Crystal  Space group  Method  Remark  Result
cadmium protactinium fluoride CdPaF6  Fm-3m  DFT (r2SCAN)  -  volume of the unit cell 691.5 Å³; number of atoms in the cell 32; volume per atom 21.61 Å³
SrPtPb intermetallic  P-6m2  DFT-PBEsol  -  volume of the unit cell 78.83 Å³; number of atoms in the cell 3; volume per atom 26.28 Å³
TiWAl intermetallic  I4mm  DFT-PBEsol  -  volume of the unit cell (Z = 2) 93.37 Å³
CaY2Ag2Au intermetallic  I4mm  HISS  -  volume of the unit cell (24 atoms) 588.0 Å³
Pb2BO3Br  P321  TPSS  -  volume of the unit cell 148.5 Å³; number of atoms in the cell 7
ordered AlP0.25As0.75  Amm2  GFN1-xTB (tight binding)  -  volume of the unit cell (16 atoms) 344.6 Å³
BaCa2Ag intermetallic  P4/mmm  MACE-MPA-0 (machine-learned potential)  -  volume of the unit cell (4 atoms) 152.7 Å³
YNi2Mg3  P6/mmm  optB86b-vdW  -  volume of the unit cell 110.5 Å³; number of atoms in the cell 6
BeWO4N4  Cm  r²SCAN+rVV10  -  volume of the unit cell (20 atoms) 246.6 Å³; volume per atom 12.33 Å³
InAl5PAs5  P3m1  SevenNet-0 (machine-learned potential)  -  volume of the unit cell 287.8 Å³; number of formula units Z 1
sodium zirconium telluride Na2ZrTe3  C2/m  DFT (r2SCAN)  -  volume of the unit cell 722.9 Å³; number of atoms in the cell 24
calcium rhodium tin germanide CaRh3SnGe  P-6m2  PET-OMat-S (machine-learned potential)  -  volume of the unit cell 114.1 Å³; number of formula units Z 1; volume per atom 19.02 Å³
KAg8Mn4Cl24  C2/m  r²SCAN+U+rVV10  -  volume of the unit cell 1827 Å³; number of formula units Z 2
sodium cadmium fluoride Na2CdF4  Fd-3m  DFT (r2SCAN)  -  volume of the unit cell 813.1 Å³; number of formula units Z 8; volume per atom 14.52 Å³
Cu2ZnSnSe3Te  Cm  DFT-PBEsol  -  volume of the unit cell (Z = 2) 383.6 Å³; volume per atom 23.97 Å³
Mn3Fe2  P4/mmm  PET-OMat-S (machine-learned potential)  -  volume of the unit cell (10 atoms) 111.8 Å³; volume per atom 11.18 Å³
scandium hafnium niobium nitride Sc3Hf2NbN6  C2/m  DFT (r2SCAN)  -  volume of the unit cell (24 atoms) 270.7 Å³
rubidium calcium fluoride RbCaF3  Pm-3m  LAK  -  volume of the unit cell (5 atoms) 87.65 Å³
calcium nickel oxide CaNi7O12  Im-3  r²SCAN+U  -  volume of the unit cell 367.2 Å³; number of atoms in the cell 40; volume per atom 9.180 Å³
cesium thallium chloride Cs4TlCl5  I4  DFT (r2SCAN)  -  volume of the unit cell (Z = 2) 821.1 Å³; volume per atom 41.06 Å³
cesium erbium zinc telluride CsErZnTe3  Cmcm  DFT-PBEsol  -  volume of the unit cell 828.5 Å³; number of formula units Z 4; volume per atom 34.52 Å³
Cu3SbTe4  I-42m  r²SCAN+rVV10  -  volume of the unit cell (Z = 2) 438.9 Å³; volume per atom 27.43 Å³
manganese chromium sulfide Mn4CrS5  Cmc2_1  DFT (r2SCAN)  -  volume of the unit cell (Z = 4) 846.8 Å³
CuTaO3  Cmcm  r²SCAN+rVV10  doubtful: it relaxed to a cell whose proportions differ from the given one's by over 8%  volume of the unit cell 294.7 Å³; number of formula units Z 4